Computed values

| crystal | symmetry | functional | result |
|---|---|---|---|
| Hf$_{2}$GeSb$_{3}$ | P$\bar{4}$m2 | r2SCAN+SOC | unit cell volume 133.5 Å³; number of formula units Z 1; volume per atom 22.26 Å³ |
| ZrVGe | I4/mmm | r2SCAN+SOC | unit cell volume (12 atoms) 202.5 Å³ |
| Ta$_{3}$B$_{2}$Si | P$\bar{3}$m1 | DFT (LDA) | unit cell volume 79.41 Å³; number of atoms in the cell 6 |
| CeLaO$_{3}$ | P3m1 | CHGNet 0.3.0 (machine-learned potential) | unit cell volume (5 atoms) 80.24 Å³; volume per atom 16.05 Å³ |